CoNiW2P4 (space group P-3m1) was studied in SevenNet-0 (machine-learned potential), where its unit cell volume (8 atoms) equals 107.9 Å³ and its volume per atom equals 13.49 Å³.
HfZrMoPd (space group P4mm) was studied in HSE06, where its unit cell volume (Z = 1) equals 73.30 Å³.
Within r2SCAN, NaY7Ag2Si6As4 (space group R3m) is found to have a cell volume (hexagonal axes) of 1326 Å³ and a number of atoms in the cell of 60.
NiCuAl2 (space group P-3m1) was studied in r2SCAN, where its volume of the conventional unit cell equals 104.6 Å³ and its number of atoms in the cell equals 8.
Within PBE, PbFCl-type barium hydride chloride is found to have a unit cell volume (Z = 2) of 142.6 Å³ and a volume per atom of 23.76 Å³.
Within r²SCAN-L, α-cristobalite SiO2 (space group P41212) is found to have a conventional cell volume (Z = 4) of 166.4 Å³.
RhAsSe (space group P2_13) was studied in LDA, where its unit-cell volume (Z = 4) equals 204.6 Å³.
LiPtO2 (space group Pmmm) was studied in r2SCAN, where its volume of the conventional unit cell (Z = 1) equals 44.96 Å³.
Within r2SCAN, YIn2Te4 (space group R-3m) is found to have a unit cell volume (hexagonal axes) of 773.0 Å³ and a number of atoms in the cell of 21.
NbRe2N2 (space group P63/mmc) was studied in r2SCAN, where its volume of the conventional unit cell equals 111.8 Å³, its number of atoms in the cell equals 10 and its volume per atom equals 11.18 Å³.
Within r²SCAN+rVV10, GdFeO3-type barium zirconium sulfide is found to have a volume of the conventional unit cell of 497.2 Å³ and a number of formula units Z of 4.
IrSbS (space group Pmn2_1) was studied in LDA, where its unit cell volume (Z = 2) equals 112.7 Å³.
Within LDA, NbIrPb (space group F-43m) is found to have a volume of the unit cell of 241.5 Å³ and a number of atoms in the cell of 12.
Within r2SCAN, Pr2Ni2Cd (space group P4/mbm) is found to have a volume of the conventional unit cell of 218.4 Å³, a number of formula units Z of 2 and a volume per atom of 21.84 Å³.
Within PBE+D3(BJ), TaWSe4 (space group C2/m) is found to have a volume of the conventional unit cell (Z = 4) of 492.6 Å³.
GdLa2O3 (space group P-3m1) was studied in PBEsol, where its unit cell volume equals 94.17 Å³ and its number of formula units Z equals 1.
Within r2SCAN, Ba4Au (space group I4_1/amd) is found to have a cell volume (Z = 4) of 1070 Å³.
Within SevenNet-l3i5 (machine-learned potential), ScInN2 (space group R-3m) is found to have a cell volume (hexagonal axes) of 148.1 Å³ and a number of formula units Z of 3.
Within PET-OMat-S (machine-learned potential), AgSn (space group I4/m) is found to have a unit cell volume (16 atoms) of 370.1 Å³.
Within PBE, MgFe3C2 (space group P6/mmm) is found to have a unit cell volume (Z = 1) of 58.50 Å³.
Within r²SCAN+rVV10, Ba7SrBi4Rh3IrO20 (space group P1) is found to have a unit-cell volume of 572.0 Å³ and a number of atoms in the cell of 36.
Within r2SCAN, CaVN2 (space group P4/nmm) is found to have a volume of the conventional unit cell (Z = 2) of 102.1 Å³.
AgAl (space group Cmmm) was studied in CHGNet 0.3.0 (machine-learned potential), where its unit cell volume (Z = 2) equals 68.51 Å³.
Within PBEsol, Cu3In (space group P63/mmc) is found to have a unit-cell volume of 109.0 Å³, a number of atoms in the cell of 8 and a volume per atom of 13.62 Å³.